Calculated properties

Ca2H3Cl (space group P-3m1) / DFT-PBEsol (remark: doubtful: it relaxed to a cell whose proportions differ from the given one's by over 8%) / unit cell volume: 80.80 Å³ / number of formula units Z: 1
Sc2Y (space group No. 63) / DFT-r2SCAN / unit cell volume (12 atoms): 333.5 Å³
Ga2AuMg3YGd2 (space group No. 38) / DFT-r2SCAN / unit cell volume (18 atoms): 410.6 Å³
CdO (cadmium oxide) (space group No. 225) / optB88-vdW / unit cell volume: 108.1 Å³ / number of formula units Z: 4
Ni3NbSe5 (space group No. 11) / r2SCAN+rVV10 / unit cell volume: 1292 Å³ / number of atoms in the cell: 72 / volume per atom: 17.95 Å³
In2W3Ti5 (space group No. 65) / DFT-r2SCAN / unit cell volume: 684.4 Å³ / number of formula units Z: 4 / volume per atom: 17.11 Å³
Zr2Ga (space group I4/mcm) / DFT (LDA) / unit cell volume (Z = 4): 229.8 Å³
AgKCs2F6 (space group No. 225) / DFT-PBE / unit cell volume: 830.8 Å³ / number of formula units Z: 4
InCuPb2O3S (space group No. 129) / DFT-HSE06 / unit cell volume (Z = 2): 261.4 Å³
La3AsS3 (space group No. 161) / DFT-r2SCAN / unit cell volume (hexagonal axes): 1047 Å³ / number of formula units Z: 6
MgSc2Se4 (space group P-42m) / LAK / unit cell volume: 210.2 Å³ / number of formula units Z: 1
Ti3La2O9 (space group No. 107) / r2SCAN+U / unit cell volume: 372.1 Å³ / number of formula units Z: 2